Simulation summary

DFT (r2SCAN) run on Co2Be3 (Cmcm) finished: magnetic moment per formula unit = 0.00 μB
hybrid DFT (HSE06) run on lanthanum scandium selenide (LaSc3Se6) (P21/m) finished: magnetic moment = 0.00 μB per formula unit
DFT-PBEsol run on Zn2SbNi3O8 (R-3m) (remark: not the ground state) finished: magnetic moment = 5.00 μB/formula unit
DFT (r2SCAN) run on Mg-Pt-Be compound MgPtBe4 (F-43m) finished: magnetic moment = 0.00 μB/formula unit
r2SCAN+rVV10 run on barium erbium selenide (BaEr2Se4) (Pnma) (remark: 4f moments left out) finished: magnetic moment = 0.00 μB/formula unit
DFT (r2SCAN) run on TiYO3F (C2/m) finished: net moment = 0.00 μB per formula unit
r2SCAN+rVV10 run on AlCa2O3Cl (P4/nmm) finished: magnetic moment per formula unit = 0.00 μB
AM05+U run on Li9Mg2CoO3 (P-3m1) (remark: another spin order may be lower) finished: total magnetic moment per formula unit = 1.32 μB
DFT (r2SCAN) run on CaMg11Al (C2/m) finished: magnetic moment per formula unit = 0.00 μB
r2SCAN+rVV10 run on tantalum rhenium telluride (TaReTe2) (P-6) finished: magnetic moment = 0.00 μB/formula unit
r2SCAN+D4 run on yttrium nitride (Y3N2) (Fddd) finished: magnetic moment = 0.00 μB/formula unit
HSEsol run on NaMgSb (P63/mmc) finished: magnetic moment = 0.00 μB per formula unit
DFT (r2SCAN) run on Rh2B (Pnma) finished: magnetic moment = 0.00 μB per formula unit
r2SCAN+rVV10 run on Ag2MgGeSe4 (P-42m) finished: total spin moment = 0.00 μB/formula unit
DFT (r2SCAN) run on Ac2Sn3 (P-1) finished: magnetic moment = 0.00 μB/formula unit
r2SCAN+rVV10 run on AsP (Pnnm) finished: total spin moment = 0.00 μB per formula unit
DFT (r2SCAN) run on strontium rhodium arsenide (SrRh2As2) (P3221) finished: total magnetic moment = 0.00 μB per formula unit
DFT (r2SCAN) run on La-Rh-Al compound La6RhAl2 (P-62m) finished: net moment per formula unit = 0.00 μB
SCAN run on VCoSi (P-62m) finished: magnetic moment = 1.23 μB per formula unit
DFT (r2SCAN) run on ThGeSe (I4/mmm) finished: total spin moment per formula unit = 0.00 μB
DFT-PBEsol run on FeCo3 (Fm-3m) finished: total spin moment per formula unit = 7.76 μB
rVV10+SOC run on neptunyl difluoride (R-3m) (remark: other calculations of this phase find no net moment) finished: net magnetic moment = 0.76 μB per formula unit
DFT (r2SCAN) run on mercury(I) molybdate (P2/c) finished: net magnetic moment = 0.00 μB per formula unit
MVS run on scheelite-type uranous silicate (remark: another spin order may be lower) finished: total spin moment = 2.00 μB per formula unit
r2SCAN+rVV10 run on Rb4FeSe4 (P42/nmc) finished: net moment = 4.00 μB/formula unit
DFT (r2SCAN) run on Y3GeSe2 (Immm) finished: net moment per formula unit = 0.00 μB
DFT-PBEsol run on potassium silver iron fluoride (K2AgFeF6) (Fm-3m) (remark: other calculations of this phase find no net moment) finished: total spin moment = 4.99 μB per formula unit
DFT (r2SCAN) run on erbium vanadate (I41/amd) (remark: 4f moments left out) finished: magnetic moment = 0.00 μB per formula unit
DFT (r2SCAN) run on thorium nickel phosphide (ThNi2P2) (P4/nmm) finished: magnetic moment = 0.00 μB per formula unit
r2SCAN+rVV10 run on bismuth telluride (Bi16Te23) (C2/m) finished: net moment per formula unit = 0.00 μB
DFT (r2SCAN) run on cesium cobalt niobium nitride (Cs3Co2NbN4) (P-1) finished: total spin moment = 0.00 μB per formula unit
DFT (r2SCAN) run on scandium aluminum nitride (ScAl7N8) (Cm) finished: net magnetic moment = 0.00 μB/formula unit